r2SCAN run on Ba2Pt4AuIn3 [P-4m2, #115] finished: reflectivity for light of wavelength 450 nm = 48 %, reflectivity for light of wavelength 550 nm = 49 %, reflectivity for light of wavelength 633 nm = 56 %, reflectivity for light of wavelength 650 nm = 57 %
r2SCAN run on Zr4Ti3 [P6_3/m, #176] finished: reflectivity for light of wavelength 450 nm = 59 %, reflectivity for light of wavelength 550 nm = 61 %, reflectivity for light of wavelength 633 nm = 60 %, reflectivity for light of wavelength 650 nm = 60 %
r2SCAN run on ScRh2Cu [P4/mmm, #123] finished: reflectivity for light of wavelength 450 nm = 56 %, reflectivity for light of wavelength 550 nm = 55 %, reflectivity for light of wavelength 633 nm = 51 %, reflectivity for light of wavelength 650 nm = 51 %
r2SCAN run on Y3NiIn5 [P-62m, #189] finished: reflectivity for light of wavelength 450 nm = 51 %, reflectivity for light of wavelength 550 nm = 49 %, reflectivity for light of wavelength 633 nm = 49 %, reflectivity for light of wavelength 650 nm = 52 %
r2SCAN run on La5Cu2Ga3Al15 [I4mm, #107] finished: reflectivity for light of wavelength 450 nm = 57 %, reflectivity for light of wavelength 550 nm = 58 %, reflectivity for light of wavelength 633 nm = 62 %, reflectivity for light of wavelength 650 nm = 62 %
r2SCAN run on Ta2MoPt [P4/mmm, #123] finished: reflectivity for light of wavelength 450 nm = 59 %, reflectivity for light of wavelength 550 nm = 64 %, reflectivity for light of wavelength 633 nm = 64 %, reflectivity for light of wavelength 650 nm = 62 %
r2SCAN run on o-zirconium ruthenium phosphide finished: reflectivity for light of wavelength 450 nm = 49 %, reflectivity for light of wavelength 550 nm = 49 %, reflectivity for light of wavelength 633 nm = 56 %, reflectivity for light of wavelength 650 nm = 55 %
r2SCAN run on RuRh4In5 [P4/mmm, #123] finished: reflectivity for light of wavelength 450 nm = 46 %, reflectivity for light of wavelength 550 nm = 48 %, reflectivity for light of wavelength 633 nm = 50 %, reflectivity for light of wavelength 650 nm = 51 %